Simulation summary

According to r²SCAN+rVV10, against HSE06's band edges, P on Te's site in MgCd2ZnTe4 (I-4) has an ionisation energy of the defect's deepest level with respect to the closer band edge of 0.10 eV, a donor level below the CBM of 2.04 eV and a phosphorus acceptor ionization energy of 0.10 eV.

According to r²SCAN, against HSE06's band edges, a Fe interstitial (Fe_i) in ordered Sn0.5Ge0.5O2 (Cmmm, orthorhombic) has an ionisation energy of the defect's deepest level with respect to the closer band edge of 1.21 eV.

At the r²SCAN, against HSE06's band edges level, a substitutional Li impurity at the Mg site (Li_Mg) in ordered Mg0.75Zn0.25S (P-43m, cubic) shows an ionisation energy of the defect's deepest level with respect to the closer band edge of 1.13 eV and an acceptor charge transition level referenced to the VBM of 1.13 eV.

According to a hydrogen-like model (on r²SCAN's band mass), a substitutional Cd impurity at the In site (Cd_In) in AlInCu2SeS3 (P1, triclinic) (remark: a hydrogen-like estimate) has an ionisation energy of the defect's deepest level with respect to the closer band edge of 0.11 eV and a dopant acceptor level above the VBM of 0.11 eV.

At the a hydrogen-like model (on r²SCAN's band mass) level, a Be interstitial (Be_i) in orthorhombic zinc germanium nitride (Pna21, orthorhombic) (remark: a hydrogen-like estimate) shows an ionisation energy of the defect's deepest level with respect to the closer band edge of 0.11 eV.

At the r²SCAN+rVV10, against HSE06's band edges level, P on S's site in GaSBr7 (Pc) shows an ionisation energy of the defect's deepest level with respect to the closer band edge of 1.40 eV and a dopant acceptor level above the VBM of 1.73 eV.

At the r²SCAN+rVV10, against HSE06's band edges level, a substitutional Pb impurity at the Bi site (Pb_Bi) in bismuth disulfide (C2/m, monoclinic) shows an ionisation energy of the defect's deepest level with respect to the closer band edge of 0.15 eV, a donor level below the CBM of 1.55 eV and a dopant acceptor level above the VBM of 0.15 eV.

According to a hydrogen-like model (on r²SCAN+rVV10's band mass), a H interstitial (H_i) in Bi4SiSe7 (P-3m1, trigonal) (remark: a hydrogen-like estimate) has an ionisation energy of the defect's deepest level with respect to the closer band edge of 0.00 eV and a donor level below the CBM of 0.00 eV.

According to a hydrogen-like model (on r²SCAN+rVV10's band mass), a H interstitial (H_i) in PtOsSb6 (C2/m, monoclinic) (remark: a hydrogen-like estimate) has an ionisation energy of the defect's deepest level with respect to the closer band edge of 0.00 eV and a donor level below the CBM of 0.00 eV.